{"compound": "KAgBi2S4", "space_group": "C2/m", "system": "element: Ag", "method": "PBEsol, harmonic, at constant volume", "vibrational heat capacity at 298 K from PBEsol harmonic phonon calculations [J/(mol K)]": 191.2}
{"compound": "LiCa2Pt2", "space_group": "Immm", "method": "PBEsol, harmonic, at constant volume", "vibrational heat capacity at 298 K from PBEsol harmonic phonon calculations [J/(mol K)]": 115.5}
{"compound": "DyPtGe", "space_group": "Pnma", "method": "PBEsol, harmonic, at constant volume", "vibrational heat capacity at 298 K from PBEsol harmonic phonon calculations [J/(mol K)]": 72.3}
{"compound": "SmAg2In", "space_group": "Fm-3m", "method": "PBEsol, harmonic, at constant volume", "vibrational heat capacity at 298 K from PBEsol harmonic phonon calculations [J/(mol K)]": 98.0}
{"compound": "Ti3Mo2Zn", "space_group": "P-3m1", "method": "PBEsol, harmonic, at constant volume", "vibrational heat capacity at 298 K from PBEsol harmonic phonon calculations [J/(mol K)]": 139.2}
{"compound": "HfSi", "space_group": "Cmcm", "method": "PBEsol, harmonic, at constant volume", "vibrational heat capacity at 298 K from PBEsol harmonic phonon calculations [J/(mol K)]": 44.0}